Computed values

PET-OMat-S (machine-learned potential) gives In5AgSeS7 in R3m a volume of the conventional unit cell (hexagonal axes) of 1015 Å³, a number of formula units Z of 3 and a volume per atom of 24.17 Å³.
DFT-r2SCAN gives MgSnGe2O7 in C2 a volume of the conventional unit cell (Z = 2) of 268.8 Å³.
rigid-ion Morse (force field) gives Ba2CaTi3O9 in Amm2 (remark: doubtful) a volume of the conventional unit cell (Z = 2) of 370.6 Å³ and a volume per atom of 12.35 Å³.
r2SCAN+U predicts that Cs4KLiFe2F12 in R-3m has a volume of the conventional unit cell (hexagonal axes, 60 atoms) of 1076 Å³.
r2SCAN+rVV10 predicts that La4Pd3Bi8 in P-4m2 has a volume of the conventional unit cell (15 atoms) of 428.0 Å³.
DFT-HSE06 gives Co3In2Ge2 in Immm a volume of the conventional unit cell (Z = 2) of 206.4 Å³.
DFT-r2SCAN gives CaGa2N2 in R-3m a volume of the conventional unit cell (hexagonal axes) of 198.2 Å³, a number of atoms in the cell of 15 and a volume per atom of 13.21 Å³.
DFT-PBEsol predicts that Nb3AlN in Cmcm has a volume of the conventional unit cell of 288.5 Å³, a number of formula units Z of 4 and a volume per atom of 14.43 Å³.
r2SCAN+SOC gives B1 PbS a volume of the conventional unit cell of 211.9 Å³ and a number of formula units Z of 4.
DFT-PBE gives Ti2Ge2TeO in P4mm a volume of the conventional unit cell of 101.7 Å³ and a number of atoms in the cell of 6.
r2SCAN-L gives Ta4Mo3 in P6/mmm a volume of the conventional unit cell of 123.1 Å³ and a number of formula units Z of 1.
DFT-PBEsol gives AlGaSi2O6 in P31m a volume of the conventional unit cell of 114.2 Å³ and a number of formula units Z of 1.
r2SCANh predicts that MoN2 in P-6m2 has a volume of the conventional unit cell of 28.05 Å³ and a number of atoms in the cell of 3.
r2SCAN+U predicts that KVTeO6 in P3 has a volume of the conventional unit cell (9 atoms) of 134.4 Å³.
rev-vdW-DF2 gives SnGeO2 in Pnma a volume of the conventional unit cell (16 atoms) of 264.9 Å³ and a volume per atom of 16.55 Å³.
r2SCAN+rVV10 predicts that Mg2Ga2Se5 in P-3m1 has a volume of the conventional unit cell (9 atoms) of 208.7 Å³ and a volume per atom of 23.19 Å³.
AM05 gives Heusler LiPd2Ge a volume of the conventional unit cell (16 atoms) of 214.1 Å³ and a volume per atom of 13.38 Å³.
r2SCAN+D3(BJ) gives Ga2TeS in P-3m1 a volume of the conventional unit cell of 206.4 Å³, a number of atoms in the cell of 8 and a volume per atom of 25.80 Å³.
DFT-r2SCAN gives MgZnC in F-43m a volume of the conventional unit cell (Z = 4) of 144.8 Å³.
DFT-r2SCAN gives ScTiW4 in F-43m a volume of the conventional unit cell (24 atoms) of 425.7 Å³.
DFT-r2SCAN gives VW2B4 in Immm a volume of the conventional unit cell (14 atoms) of 130.1 Å³ and a volume per atom of 9.290 Å³.
DFT-PBE gives PrSiB3 in P4/mbm a volume of the conventional unit cell (Z = 4) of 262.6 Å³.
optPBE-vdW gives V3Cr in P4/mmm a volume of the conventional unit cell of 51.62 Å³ and a number of atoms in the cell of 4.
DFT-r2SCAN predicts that LaNi2Cu3 in P6/mmm has a volume of the conventional unit cell (Z = 1) of 88.02 Å³ and a volume per atom of 14.67 Å³.